| Formula | Space group | Theory | Result |
|---|---|---|---|
| trigonal intermetallic Ta4Nb5 | P-3m1 | r²SCAN | cell volume 162.1 Å³; number of formula units Z 1 |
| orthorhombic intermetallic RhAl3 | Cmcm | PBEsol | volume of the unit cell 242.0 Å³; number of formula units Z 4 |
| monoclinic vanadium niobium oxide (VNbO4) | P2_1/c | PBE | unit-cell volume 122.6 Å³; number of formula units Z 2; volume per atom 10.22 Å³ |
| orthorhombic intermetallic CaSn | Cmcm | PET-MAD-S 1.6 (machine-learned potential) | conventional cell volume (8 atoms) 242.9 Å³ |
| cubic intermetallic Cs2SrPb | Fm-3m | r2SCAN+rVV10 | unit cell volume 793.1 Å³; number of formula units Z 4 |
| Sn6Nb5Se16 | C2 | r2SCAN+rVV10 | unit-cell volume 1306 Å³; number of formula units Z 2 |
| TaNbMo3 | I4mm | SevenNet-0 (machine-learned potential) | unit cell volume 168.1 Å³; number of atoms in the cell 10 |
| Cu5TeS4 | R-3m | r2SCAN+rVV10 | cell volume (hexagonal axes) 1074 Å³; number of atoms in the cell 60; volume per atom 17.90 Å³ |